Simulation summary

| Formula | Case | Theory | μe from full e–ph matrix elements [cm² V⁻¹ s⁻¹] | Full-matrix-element hole mobility [cm² V⁻¹ s⁻¹] |
|---|---|---|---|---|
| wurtzite silicon carbide | carriers: both | full matrix elements in PBEsol, on HSE06's bands | 1700 | 140 |